Calculated properties

CsPuSe2 [R-3m] by r2SCAN+rVV10 => cell volume per atom 33.7 Å³/atom
trigonal Mg3Bi2 by BEEF-vdW => unit cell dimension a 4.748 Å, cell parameter along the c axis 7.521 Å; vs measured: a = 4.675, c = 7.39 Å (hexagonal)
Au5Al [Cmmm] by hybrid DFT (HSE06) => E_f -0.15 eV per atom
Ba3MgUS6 [R-3c], absolute temperature 600 K by r2SCAN+rVV10 => lattice thermal conductivity along the a axis 1.0 W/m·K, lattice thermal conductivity κl in the b direction 1.0 W/m·K, κL along c 1.3 W/m·K
Na2HAt [P4/nmm] by r2SCAN shifted to the HSE06 gap + SOC => ordinary-ray index of refraction at a wavelength of 589 nm 2.02, refractive index along the c axis at 589 nm 2.03
Fr2PdCl6 [Fm-3m] by r2SCAN+rVV10 => average electron effective mass 1.10 m₀
LiTa3O8 [C2/c], H_i, at the chemical potential limit most favorable to the defect by r2SCAN with HSE06 band edges => defect formation enthalpy with the Fermi energy at midgap -0.29 eV
Zr10CrW [P-1] by hybrid DFT (HSE06) (remark: doubtful: it includes the strain energy of another functional's geometry) => E_f 0.21 eV per atom